DFT results

LaRhTe (Pnma) was studied in r2SCAN meta-GGA, where its volume of the conventional unit cell (Z = 4) equals 298.7 Å³ and its volume per atom equals 24.89 Å³.